DFT results

Formula & Symmetry & Method & Result \\
\hline
stishovite (SiO2) & P42/mnm & PBE & volume of the conventional unit cell (Z = 2) 48.05 Å³; volume per atom 8.009 Å³ \\
wurtz-stannite Cu2CdSiS4 & - & r2SCAN+D4 & unit cell volume (16 atoms) 302.1 Å³ \\
Zr4Si2CN & P-3m1 & HSE06 & volume of the unit cell (8 atoms) 124.9 Å³; volume per atom 15.61 Å³ \\
Sn2SiS4 & P21/c & rev-vdW-DF2 & unit cell volume 675.6 Å³; number of formula units Z 4; volume per atom 24.13 Å³ \\
Mg2CdZnO4 & P-4m2 & LDA & volume of the unit cell 99.90 Å³; number of atoms in the cell 8 \\
Cd2Pb & Fm-3m & vdW-DF-cx & unit cell volume (12 atoms) 343.3 Å³ \\
Ba3Mg2In7 & R-3m & r²SCAN & unit-cell volume (hexagonal axes, 36 atoms) 1063 Å³; volume per atom 29.52 Å³ \\
Bi2Se2ICl & Pmn2_1 & r2SCAN+D3(BJ) & unit cell volume (12 atoms) 369.2 Å³ \\
Zr3NO & R-3 & MACE-MPA-0 (machine-learned potential) & cell volume (hexagonal axes) 442.6 Å³; number of formula units Z 6 \\
NaCoZr2Cl11 & C2/m & PBE & conventional cell volume 788.7 Å³; number of formula units Z 2 \\
HgInGa4Se8 & P-42m & r²SCAN & volume of the unit cell 374.2 Å³; number of atoms in the cell 14 \\
NaTaSe2 & P-6m2 & PBEsol & cell volume (4 atoms) 79.84 Å³; volume per atom 19.96 Å³ \\
Pt2PdSe6 & P-31m & r2SCAN+D3(BJ) & unit cell volume 182.7 Å³; number of formula units Z 1 \\
Ti2B3 & Cmcm & r²SCAN & volume of the unit cell (20 atoms) 186.4 Å³ \\
ScVO3 & Pnma & r2SCAN+U & unit-cell volume 206.6 Å³; number of formula units Z 4 \\
TlAgCdSe2 & Pnma & r2SCAN+rVV10 & cell volume V (Z = 4) 531.4 Å³ \\